Calculated properties

With r2SCAN meta-GGA, we obtain for Hf5Si3N (space group P63/mcm) (remark: metallic, and in good metals electrons carry most of the heat) a Pugh ratio (K/G) of 1.43, a longitudinal wave velocity of 5.44 km/s, a sound velocity v_T (shear mode) of 3.28 km/s, an average sound velocity of 3.62 km/s, a Debye temperature T_D of 426 K and a minimal lattice thermal conductivity (k_min) of 1.0 W/m-K.

With r2SCAN meta-GGA, we obtain for Hf2N2Te (space group Immm, no. 71) a Pugh ratio (K/G) of 2.10, a longitudinal wave velocity of 4.76 km/s, a sound velocity v_T (shear mode) of 2.57 km/s, an average sound velocity of 2.87 km/s, a Debye temperature T_D of 319 K and a minimal lattice thermal conductivity (k_min) of 0.77 W/m-K.

With r²SCAN+rVV10, we obtain for C14H9LaN2O10 (space group P-1, no. 2) a Pugh ratio (K/G) of 2.09, a longitudinal wave velocity of 4.63 km/s, a sound velocity v_T (shear mode) of 2.50 km/s, an average sound velocity of 2.79 km/s, a Debye temperature T_D of 390 K and a minimal lattice thermal conductivity (k_min) of 1.2 W/m-K.

Calculations on Ca6Ag3Si5 (space group Cm, no. 8) with r2SCAN meta-GGA (remark: metallic, and in good metals electrons carry most of the heat) yield a Pugh ratio (K/G) of 1.68, a longitudinal wave velocity of 5.35 km/s, a sound velocity v_T (shear mode) of 3.08 km/s, an average sound velocity of 3.42 km/s, a Debye temperature T_D of 358 K and a minimal lattice thermal conductivity (k_min) of 0.79 W/m-K.

Calculations on CaRh2PdC (space group P4/mmm) with r2SCAN meta-GGA (remark: metallic, and in good metals electrons carry most of the heat) yield a Pugh ratio (K/G) of 2.53, a longitudinal wave velocity of 5.61 km/s, a sound velocity v_T (shear mode) of 2.86 km/s, an average sound velocity of 3.20 km/s, a Debye temperature T_D of 391 K and a minimal lattice thermal conductivity (k_min) of 1.1 W/m-K.

With r2SCAN meta-GGA, we obtain for IrAuZn2 (space group Cmmm, no. 65) (remark: metallic, and in good metals electrons carry most of the heat) a Pugh ratio (K/G) of 2.98, a longitudinal wave velocity of 4.22 km/s, a sound velocity v_T (shear mode) of 2.03 km/s, an average sound velocity of 2.28 km/s, a Debye temperature T_D of 279 K and a minimal lattice thermal conductivity (k_min) of 0.78 W/m-K.

Calculations on BaSrCa2In4 (space group R-3m, no. 166) with r2SCAN meta-GGA (remark: metallic, and in good metals electrons carry most of the heat) yield a Pugh ratio (K/G) of 1.79, a longitudinal wave velocity of 3.37 km/s, a sound velocity v_T (shear mode) of 1.90 km/s, an average sound velocity of 2.12 km/s, a Debye temperature T_D of 198 K and a minimal lattice thermal conductivity (k_min) of 0.39 W/m-K.

With r2SCAN meta-GGA, we obtain for ScPd2Au6 (space group C2/m, no. 12) (remark: metallic, and in good metals electrons carry most of the heat) a Pugh ratio (K/G) of 3.79, a longitudinal wave velocity of 3.63 km/s, a sound velocity v_T (shear mode) of 1.60 km/s, an average sound velocity of 1.81 km/s, a Debye temperature T_D of 209 K and a minimal lattice thermal conductivity (k_min) of 0.57 W/m-K.

With r²SCAN+rVV10, we obtain for Pb2EuI6 (space group R-3m, no. 166) a Pugh ratio (K/G) of 2.02, a longitudinal wave velocity of 2.00 km/s, a sound velocity v_T (shear mode) of 1.10 km/s, an average sound velocity of 1.22 km/s, a Debye temperature T_D of 104 K and a minimal lattice thermal conductivity (k_min) of 0.19 W/m-K.

Calculations on barberiite (NH4BF4) with r²SCAN+rVV10 yield a Pugh ratio (K/G) of 2.45, a longitudinal wave velocity of 4.34 km/s, a sound velocity v_T (shear mode) of 2.23 km/s, an average sound velocity of 2.50 km/s, a Debye temperature T_D of 366 K and a minimal lattice thermal conductivity (k_min) of 1.2 W/m-K.

With r2SCAN meta-GGA, we obtain for WCrAl2 (space group P4mm, no. 99) (remark: metallic, and in good metals electrons carry most of the heat) a Pugh ratio (K/G) of 1.56, a longitudinal wave velocity of 6.34 km/s, a sound velocity v_T (shear mode) of 3.73 km/s, an average sound velocity of 4.13 km/s, a Debye temperature T_D of 509 K and a minimal lattice thermal conductivity (k_min) of 1.3 W/m-K.

Calculations on cubic Laves phase YbIr2 with r2SCAN meta-GGA (remark: metallic, and in good metals electrons carry most of the heat) yield a Pugh ratio (K/G) of 2.45, a longitudinal wave velocity of 4.25 km/s, a sound velocity v_T (shear mode) of 2.18 km/s, an average sound velocity of 2.45 km/s, a Debye temperature T_D of 280 K and a minimal lattice thermal conductivity (k_min) of 0.71 W/m-K.

With r2SCAN meta-GGA, we obtain for V3CrC (space group C2/m, no. 12) (remark: metallic, and in good metals electrons carry most of the heat) a Pugh ratio (K/G) of 1.58, a longitudinal wave velocity of 7.36 km/s, a sound velocity v_T (shear mode) of 4.31 km/s, an average sound velocity of 4.78 km/s, a Debye temperature T_D of 629 K and a minimal lattice thermal conductivity (k_min) of 1.7 W/m-K.

Calculations on Ca6MoO8 (space group I4/mmm) with r²SCAN+U yield a Pugh ratio (K/G) of 1.54, a longitudinal wave velocity of 7.56 km/s, a sound velocity v_T (shear mode) of 4.46 km/s, an average sound velocity of 4.94 km/s, a Debye temperature T_D of 608 K and a minimal lattice thermal conductivity (k_min) of 1.6 W/m-K.

With r2SCAN meta-GGA, we obtain for Na2Ti6O13 (sodium hexatitanate) (space group C2/m, no. 12) a Pugh ratio (K/G) of 3.33, a longitudinal wave velocity of 7.17 km/s, a sound velocity v_T (shear mode) of 3.32 km/s, an average sound velocity of 3.74 km/s, a Debye temperature T_D of 484 K and a minimal lattice thermal conductivity (k_min) of 1.5 W/m-K.

Calculations on TiPt3Zn2 (space group P4/mmm) with r2SCAN meta-GGA (remark: metallic, and in good metals electrons carry most of the heat) yield a Pugh ratio (K/G) of 2.51, a longitudinal wave velocity of 4.58 km/s, a sound velocity v_T (shear mode) of 2.34 km/s, an average sound velocity of 2.62 km/s, a Debye temperature T_D of 320 K and a minimal lattice thermal conductivity (k_min) of 0.86 W/m-K.

With r2SCAN meta-GGA, we obtain for LaYO3 (space group Ibca) a Pugh ratio (K/G) of 2.56, a longitudinal wave velocity of 6.07 km/s, a sound velocity v_T (shear mode) of 3.08 km/s, an average sound velocity of 3.45 km/s, a Debye temperature T_D of 402 K and a minimal lattice thermal conductivity (k_min) of 1.0 W/m-K.

Calculations on ZrMoB3 (space group Cmcm, no. 63) with r2SCAN meta-GGA (remark: metallic, and in good metals electrons carry most of the heat) yield a Pugh ratio (K/G) of 1.26, a longitudinal wave velocity of 8.92 km/s, a sound velocity v_T (shear mode) of 5.54 km/s, an average sound velocity of 6.11 km/s, a Debye temperature T_D of 837 K and a minimal lattice thermal conductivity (k_min) of 2.4 W/m-K.

With r²SCAN+rVV10, we obtain for SbOF3 (space group P-1) a Pugh ratio (K/G) of 2.16, a longitudinal wave velocity of 3.12 km/s, a sound velocity v_T (shear mode) of 1.67 km/s, an average sound velocity of 1.86 km/s, a Debye temperature T_D of 223 K and a minimal lattice thermal conductivity (k_min) of 0.58 W/m-K.

Calculations on CaIrSn (space group Pnma) with r2SCAN meta-GGA (remark: metallic, and in good metals electrons carry most of the heat) yield a Pugh ratio (K/G) of 3.04, a longitudinal wave velocity of 3.98 km/s, a sound velocity v_T (shear mode) of 1.90 km/s, an average sound velocity of 2.14 km/s, a Debye temperature T_D of 228 K and a minimal lattice thermal conductivity (k_min) of 0.56 W/m-K.

Calculations on CrTaO4 (chromium tantalate) (space group P21/c, no. 14) with r²SCAN+U yield a Pugh ratio (K/G) of 2.01, a longitudinal wave velocity of 7.15 km/s, a sound velocity v_T (shear mode) of 3.91 km/s, an average sound velocity of 4.36 km/s, a Debye temperature T_D of 584 K and a minimal lattice thermal conductivity (k_min) of 1.7 W/m-K.

Calculations on Ag3As11 (space group Cm, no. 8) with r²SCAN+rVV10 yield a Pugh ratio (K/G) of 2.12, a longitudinal wave velocity of 3.68 km/s, a sound velocity v_T (shear mode) of 1.98 km/s, an average sound velocity of 2.21 km/s, a Debye temperature T_D of 227 K and a minimal lattice thermal conductivity (k_min) of 0.51 W/m-K.

With r2SCAN meta-GGA, we obtain for La8CuAu2 (space group C2/m, no. 12) (remark: metallic, and in good metals electrons carry most of the heat) a Pugh ratio (K/G) of 2.22, a longitudinal wave velocity of 2.73 km/s, a sound velocity v_T (shear mode) of 1.45 km/s, an average sound velocity of 1.62 km/s, a Debye temperature T_D of 154 K and a minimal lattice thermal conductivity (k_min) of 0.32 W/m-K.

With r²SCAN+rVV10, we obtain for Ba3P2S8 (barium orthothiophosphate) (space group P-3m1, no. 164) a Pugh ratio (K/G) of 1.81, a longitudinal wave velocity of 4.33 km/s, a sound velocity v_T (shear mode) of 2.44 km/s, an average sound velocity of 2.72 km/s, a Debye temperature T_D of 276 K and a minimal lattice thermal conductivity (k_min) of 0.59 W/m-K.

Calculations on Ca14LaMg (space group P4/mmm, no. 123) with r2SCAN meta-GGA (remark: metallic, and in good metals electrons carry most of the heat) yield a Pugh ratio (K/G) of 1.77, a longitudinal wave velocity of 4.22 km/s, a sound velocity v_T (shear mode) of 2.39 km/s, an average sound velocity of 2.66 km/s, a Debye temperature T_D of 229 K and a minimal lattice thermal conductivity (k_min) of 0.42 W/m-K.

With r2SCAN meta-GGA, we obtain for erbium ruthenate pyrochlore a Pugh ratio (K/G) of 2.16, a longitudinal wave velocity of 6.44 km/s, a sound velocity v_T (shear mode) of 3.45 km/s, an average sound velocity of 3.85 km/s, a Debye temperature T_D of 506 K and a minimal lattice thermal conductivity (k_min) of 1.4 W/m-K.

With r2SCAN meta-GGA, we obtain for Fr3Ca2H7 (space group I4/mmm) a Pugh ratio (K/G) of 1.49, a longitudinal wave velocity of 2.75 km/s, a sound velocity v_T (shear mode) of 1.64 km/s, an average sound velocity of 1.81 km/s, a Debye temperature T_D of 191 K and a minimal lattice thermal conductivity (k_min) of 0.42 W/m-K.

With r2SCAN meta-GGA, we obtain for Sc2HfRh4Zn (space group R-3m, no. 166) (remark: metallic, and in good metals electrons carry most of the heat) a Pugh ratio (K/G) of 2.52, a longitudinal wave velocity of 5.15 km/s, a sound velocity v_T (shear mode) of 2.63 km/s, an average sound velocity of 2.94 km/s, a Debye temperature T_D of 349 K and a minimal lattice thermal conductivity (k_min) of 0.92 W/m-K.

With r2SCAN meta-GGA, we obtain for Sc2Pt2SbAs (space group Pm, no. 6) a Pugh ratio (K/G) of 2.30, a longitudinal wave velocity of 4.64 km/s, a sound velocity v_T (shear mode) of 2.43 km/s, an average sound velocity of 2.72 km/s, a Debye temperature T_D of 297 K and a minimal lattice thermal conductivity (k_min) of 0.71 W/m-K.

With r2SCAN meta-GGA, we obtain for Zr3TiSb2As2 (space group P3m1, no. 156) (remark: metallic, and in good metals electrons carry most of the heat) a Pugh ratio (K/G) of 1.77, a longitudinal wave velocity of 5.35 km/s, a sound velocity v_T (shear mode) of 3.04 km/s, an average sound velocity of 3.38 km/s, a Debye temperature T_D of 361 K and a minimal lattice thermal conductivity (k_min) of 0.82 W/m-K.

Calculations on VFe2Ir5 (space group Fmm2, no. 42) with r2SCAN meta-GGA (remark: metallic, and in good metals electrons carry most of the heat) yield a Pugh ratio (K/G) of 2.24, a longitudinal wave velocity of 5.16 km/s, a sound velocity v_T (shear mode) of 2.73 km/s, an average sound velocity of 3.05 km/s, a Debye temperature T_D of 381 K and a minimal lattice thermal conductivity (k_min) of 1.0 W/m-K.

With r²SCAN+U, we obtain for triphylite (lithium iron phosphate) a Pugh ratio (K/G) of 1.96, a longitudinal wave velocity of 6.82 km/s, a sound velocity v_T (shear mode) of 3.76 km/s, an average sound velocity of 4.19 km/s, a Debye temperature T_D of 572 K and a minimal lattice thermal conductivity (k_min) of 1.7 W/m-K.